DFT results

| Compound | Space group | Theory | Result |
|---|---|---|---|
| orthorhombic Fe2NiPt6 | #69 | r2SCAN | elastic constant (C44) 99.3 GPa; elastic constant (C55) 142 GPa; elastic constant (C66) 106 GPa |
| Cs2PbCl6 | Fm-3m | r2SCAN+rVV10 | elastic constant (C11) 23.0 GPa; elastic constant (C12) 11.7 GPa; elastic constant (C44) 11.1 GPa |
| rhombohedral SrSc2Mg9 | #166 | r2SCAN | elastic constant (C11) 76.1 GPa; elastic constant (C12) 22.2 GPa; elastic constant (C13) 19.3 GPa; elastic constant (C33) 76.5 GPa; elastic constant (C44) 26.3 GPa; elastic constant (C14) 2.8 GPa |
| SmCoGe | Pnma | r2SCAN | elastic constant (C44) 74.7 GPa; elastic constant (C55) 52.4 GPa; elastic constant (C66) 70.8 GPa |
| Zr5Ge2Bi2 | Cmce | r2SCAN | elastic constant (C11) 164 GPa; elastic constant (C12) 80.5 GPa; elastic constant (C13) 72.0 GPa; elastic constant (C22) 193 GPa; elastic constant (C23) 44.9 GPa; elastic constant (C33) 191 GPa |
| Zr4SnS8 | R-3m | r2SCAN | elastic constant (C11) 124 GPa; elastic constant (C12) 27.8 GPa; elastic constant (C13) 17.5 GPa; elastic constant (C33) 50.8 GPa; elastic constant (C44) 20.8 GPa; elastic constant (C14) -7.6 GPa |
| SrCa(CO3)2 | C2/c | r2SCAN | elastic constant (C46) 5.8 GPa |
| monoclinic Tb4N2Se3 | #12 | r2SCAN | elastic constant (C44) 45.3 GPa; elastic constant (C55) 24.0 GPa; elastic constant (C66) 59.4 GPa; elastic constant (C15) -16.7 GPa; elastic constant (C25) -9.1 GPa; elastic constant (C35) -6.6 GPa |
| tetragonal Ag2AlBO4 | #82 | r2SCAN | elastic constant (C11) 239 GPa; elastic constant (C12) 113 GPa; elastic constant (C13) 137 GPa; elastic constant (C33) 184 GPa; elastic constant (C44) 53.4 GPa; elastic constant (C66) 42.0 GPa |
| monoclinic ordered Ba0.5Sr0.5 | #11 | r2SCAN | elastic constant (C46) -3.5 GPa |
| monoclinic La2Mg2Sb3 | #12 | r2SCAN+rVV10 | elastic constant (C11) 87.4 GPa; elastic constant (C12) 30.5 GPa; elastic constant (C13) 33.5 GPa; elastic constant (C22) 95.0 GPa; elastic constant (C23) 42.2 GPa; elastic constant (C33) 76.4 GPa |
| LaNb6Sn5 | R-3m | r2SCAN | elastic constant (C11) 233 GPa; elastic constant (C12) 89.5 GPa; elastic constant (C13) 65.2 GPa; elastic constant (C33) 268 GPa; elastic constant (C44) 59.2 GPa |
| SrFeAlO4 | I-4 | r2SCAN+U | elastic constant (C16) -9.0 GPa |
| triclinic TiNbO4 | #2 | r2SCAN+U | elastic constant (C45) 20.8 GPa; elastic constant (C46) -0.6 GPa; elastic constant (C56) 2.4 GPa |
| Rb3Cu3As2 | R-3m | r2SCAN+rVV10 | elastic constant (C11) 42.3 GPa; elastic constant (C12) 14.8 GPa; elastic constant (C13) 20.3 GPa; elastic constant (C33) 50.8 GPa; elastic constant (C44) 14.0 GPa; elastic constant (C14) -8.9 GPa |
| LiZnPO4 | Pna21 | r2SCAN | elastic constant (C44) 38.4 GPa; elastic constant (C55) 38.5 GPa; elastic constant (C66) 23.9 GPa |
| monoclinic BaAl2Ge2O8 | #15 | r2SCAN | elastic constant (C46) -1.5 GPa |
| orthorhombic Hf3Rh4Si4 | #71 | r2SCAN | elastic constant (C11) 282 GPa; elastic constant (C12) 153 GPa; elastic constant (C13) 165 GPa; elastic constant (C22) 344 GPa; elastic constant (C23) 117 GPa; elastic constant (C33) 362 GPa |
| monoclinic SrCa3Ag | #8 | r2SCAN | elastic constant (C11) 31.7 GPa; elastic constant (C12) 16.5 GPa; elastic constant (C13) 12.9 GPa; elastic constant (C22) 29.0 GPa; elastic constant (C23) 17.3 GPa; elastic constant (C33) 26.6 GPa |
| orthorhombic Y4Ni2C5 | #25 | r2SCAN | elastic constant (C11) 225 GPa; elastic constant (C12) 81.2 GPa; elastic constant (C13) 72.1 GPa; elastic constant (C22) 258 GPa; elastic constant (C23) 73.5 GPa; elastic constant (C33) 324 GPa |
| monoclinic Ba2SrIn2 | #12 | r2SCAN | elastic constant (C46) 3.7 GPa |
| orthorhombic La4Ni3Sn8 | #25 | r2SCAN | elastic constant (C11) 116 GPa; elastic constant (C12) 39.2 GPa; elastic constant (C13) 55.4 GPa; elastic constant (C22) 140 GPa; elastic constant (C23) 54.9 GPa; elastic constant (C33) 101 GPa |
| monoclinic LaAs2 | #14 | r2SCAN+rVV10 | elastic constant (C44) 42.1 GPa; elastic constant (C55) 50.2 GPa; elastic constant (C66) 49.5 GPa; elastic constant (C15) -3.6 GPa; elastic constant (C25) -8.7 GPa; elastic constant (C35) 11.6 GPa |
| La4SiAsS2 | P2/m | r2SCAN+rVV10 | elastic constant (C11) 122 GPa; elastic constant (C12) 39.4 GPa; elastic constant (C13) 51.8 GPa; elastic constant (C22) 129 GPa; elastic constant (C23) 54.7 GPa; elastic constant (C33) 115 GPa |